DFT results

Within r2SCAN meta-GGA, the Ga-for-Ge or Ga-for-Si substitution at the heterointerface of SiO2 on (001)-oriented Si0.75Ge0.25 (impurity sheet density 0.83×10¹⁴ cm⁻²) (remark: a nearly equal site gives another shift; includes band bending; an idealized interface; this method failed its lab check) is found to have a dopant-induced potential step at the SiO2/Si0.75Ge0.25 interface (positive when SiO2 bands rise relative to Si0.75Ge0.25) of 0.22 eV.